DFT results

According to GGA-PBEsol, cubic Ag2LiSb in No. 225 has a volume of the conventional unit cell of 292.5 Å³ and a number of atoms in the cell of 16.
According to r²SCAN, orthorhombic CuSnSr in No. 44 has a conventional cell volume (Z = 12) of 891.4 Å³.
According to GGA-PBEsol, monoclinic Ag6InNi3Sb in No. 8 has a cell volume (22 atoms) of 345.7 Å³ and a volume per atom of 15.72 Å³.
According to MACE-MPA-0 (machine-learned potential), tetragonal NbNi2 in No. 139 has a unit-cell volume (6 atoms) of 80.68 Å³.
At the r2SCAN+rVV10 level, monoclinic BBiMnY2 in No. 8 shows a cell volume (Z = 8) of 870.0 Å³ and a volume per atom of 21.75 Å³.
At the r²SCAN level, tetragonal In7Rh5 in No. 107 shows a conventional cell volume of 472.3 Å³ and a number of formula units Z of 2.
According to MACE-MPA-0 (machine-learned potential), monoclinic Al4CoCu2 in No. 12 has a cell volume (14 atoms) of 188.5 Å³.
According to r2SCAN+rVV10, monoclinic C5H3Ag2N3O5 in No. 14 has a volume of the conventional unit cell (Z = 4) of 765.4 Å³.